Computed values

At the r2SCAN meta-GGA level, La3Fe2Al3 (C2/m) shows a Fe magnetic moment of 2.30 μB.

At the r2SCAN meta-GGA level, Mo3Cr (No. 225) shows a Cr magnetic moment of 1.22 μB.

According to r2SCAN+rVV10, Cs2CuI3Br (No. 71) has a Cu magnetic moment of 0.20 μB and a Br magnetic moment of 0.07 μB.

According to r2SCAN+U, SrMn2F6 (No. 162) has a Mn magnetic moment of 4.27 μB and a F magnetic moment of 0.06 μB.

At the r2SCAN meta-GGA level, Rb3Pa2PuO9 (No. 164) shows a Pu magnetic moment of 2.85 μB.

According to r2SCAN+U, Cu6MgOF11 (P1) has an O magnetic moment of 0.14 μB.

At the r2SCAN meta-GGA level, Tl2Ca2PuO6 (No. 12) shows a Pu magnetic moment of 2.05 μB.

According to r2SCAN meta-GGA, Y2Fe3Rh (P63/mmc) has an Y magnetic moment of -0.42 μB, a Fe magnetic moment of 2.84 μB and a Rh magnetic moment of 0.57 μB.